ordered CuAlTe1.5Se0.5 [C2, monoclinic]; r2SCAN+rVV10 and r2SCAN; C44 37.3 GPa; C55 25.2 GPa; C66 38.5 GPa; C15 -10.5 GPa; C25 1.0 GPa; C35 9.2 GPa
CaZnP2O7 [P21/c, monoclinic]; DFT-r2SCAN; C11 154 GPa; C12 60.3 GPa; C13 42.1 GPa; C22 140 GPa; C23 51.5 GPa; C33 104 GPa
LiSH·H2O [C2/m, monoclinic]; r2SCAN+rVV10; C44 5.6 GPa; C55 12.7 GPa; C66 16.3 GPa; C15 10.0 GPa; C25 5.6 GPa; C35 -5.1 GPa
Pd3AuO6 (palladium gold oxide) [Cmmm, orthorhombic]; DFT-r2SCAN; C44 27.2 GPa; C55 43.9 GPa; C66 69.5 GPa
MgInAlS4 (magnesium indium aluminum sulfide) [Imma, orthorhombic]; DFT-r2SCAN; C44 53.4 GPa; C55 50.2 GPa; C66 26.9 GPa
Bi2O2S [P-3m1]; DFT-r2SCAN; C11 152 GPa; C12 77.7 GPa; C13 82.0 GPa; C33 164 GPa; C44 57.7 GPa; C14 -8.2 GPa
C5H6BiCl4N [Cc, monoclinic]; r2SCAN+rVV10; C46 0.3 GPa
Ca-La compound CaLa11 [P6/mmm, hexagonal]; DFT-r2SCAN; C11 45.9 GPa; C12 16.9 GPa; C13 9.3 GPa; C33 51.8 GPa; C44 13.0 GPa
ordered Mg2In2.5Ga0.5 [P-1, triclinic]; DFT-r2SCAN; C45 0.3 GPa; C46 -0.8 GPa; C56 -3.2 GPa
CsDySiS4 [P212121]; r2SCAN+rVV10 and r2SCAN; C44 12.0 GPa; C55 7.2 GPa; C66 17.2 GPa
Sr6In5Ga [Cmmm]; DFT-r2SCAN; C44 31.1 GPa; C55 31.8 GPa; C66 9.2 GPa
Ca4OCl6 [P63mc]; DFT-r2SCAN; C11 70.5 GPa; C12 35.3 GPa; C13 28.0 GPa; C33 78.0 GPa; C44 17.1 GPa
full-Heusler TiMnRh2; DFT-r2SCAN; C11 285 GPa; C12 155 GPa; C44 101 GPa
La6Pd2C [P21/c]; DFT-r2SCAN; C46 0.9 GPa
ordered Sr0.5Ca0.5SnTe2 [P2/m, monoclinic]; r2SCAN+rVV10; C11 72.2 GPa; C12 19.5 GPa; C13 32.3 GPa; C22 72.0 GPa; C23 32.3 GPa; C33 65.7 GPa
LaAg3(CN)6·3H2O [P63/mcm, hexagonal]; r2SCAN+rVV10; C11 34.0 GPa; C12 18.6 GPa; C13 46.1 GPa; C33 184 GPa; C44 17.6 GPa
RuOsP4 (ruthenium osmium phosphide) [P2/m, monoclinic]; DFT-r2SCAN; C44 111 GPa; C55 187 GPa; C66 207 GPa; C15 0.1 GPa; C25 -0.9 GPa; C35 3.2 GPa
brownmillerite Sr2MnGaO5; r2SCAN+U; C11 183 GPa; C12 106 GPa; C13 92.1 GPa; C22 195 GPa; C23 67.4 GPa; C33 226 GPa
NaMg2TcN4 (sodium magnesium technetium nitride) [Pmn21, orthorhombic]; DFT-r2SCAN; C11 163 GPa; C12 93.5 GPa; C13 74.9 GPa; C22 154 GPa; C23 55.3 GPa; C33 138 GPa
EuPdGe (europium palladium germanide) [P21/c, monoclinic]; DFT-r2SCAN; C44 26.3 GPa; C55 32.6 GPa; C66 20.8 GPa; C15 -10.5 GPa; C25 8.2 GPa; C35 -5.6 GPa
CuSnIrS4 (copper tin iridium sulfide) [Imma, orthorhombic]; DFT-r2SCAN; C44 59.3 GPa; C55 54.6 GPa; C66 41.2 GPa
Pd5AgS [P4/mmm]; DFT-r2SCAN; C11 201 GPa; C12 153 GPa; C13 116 GPa; C33 224 GPa; C44 31.0 GPa; C66 80.5 GPa
C20H8CoN6S8 [P-1]; r2SCAN+rVV10; C44 6.7 GPa; C55 11.1 GPa; C66 4.9 GPa; C14 2.3 GPa; C15 -0.5 GPa; C16 -3.9 GPa
hohmannite (Fe2O(SO4)2·8H2O) [P-1]; r2SCAN+U+rVV10; C24 3.2 GPa; C25 3.6 GPa; C26 0.4 GPa; C34 9.5 GPa; C35 3.6 GPa; C36 4.0 GPa
Gd7CoI12 (gadolinium cobalt iodide) [P1, triclinic]; r2SCAN+rVV10; C11 43.0 GPa; C12 17.7 GPa; C13 10.8 GPa; C22 39.2 GPa; C23 13.6 GPa; C33 46.9 GPa
La4Sb2N2Se [C2/m]; r2SCAN+rVV10; C11 58.7 GPa; C12 25.9 GPa; C13 18.6 GPa; C22 90.3 GPa; C23 49.9 GPa; C33 76.1 GPa
La-Rh-Au-Al compound La2RhAu3Al4 [P-4m2, tetragonal]; DFT-r2SCAN; C11 165 GPa; C12 62.4 GPa; C13 90.1 GPa; C33 141 GPa; C44 46.0 GPa; C66 21.2 GPa
V-Cr-Ga compound VCr2Ga [Ama2, orthorhombic]; DFT-r2SCAN; C11 224 GPa; C12 49.2 GPa; C13 42.0 GPa; C22 208 GPa; C23 50.1 GPa; C33 219 GPa
double hexagonal close-packed elemental cerium [P63/mmc, hexagonal]; DFT-r2SCAN; C11 76.6 GPa; C12 17.8 GPa; C13 8.5 GPa; C33 111 GPa; C44 20.5 GPa
Ba-La-In-Sn compound BaLaIn2Sn2 [P-3m1, trigonal]; DFT-r2SCAN; C11 94.3 GPa; C12 23.3 GPa; C13 25.9 GPa; C33 51.5 GPa; C44 32.3 GPa; C14 -15.2 GPa
Ca-Pd-Ga compound Ca3Pd4Ga2 [C2/m, monoclinic]; DFT-r2SCAN; C11 84.5 GPa; C12 51.9 GPa; C13 48.5 GPa; C22 141 GPa; C23 64.0 GPa; C33 107 GPa
Zn2SnSe4 (zinc tin selenide) [I-42m, tetragonal]; r2SCAN+rVV10 and r2SCAN; C11 56.5 GPa; C12 28.3 GPa; C13 33.0 GPa; C33 62.7 GPa; C44 33.4 GPa; C66 31.5 GPa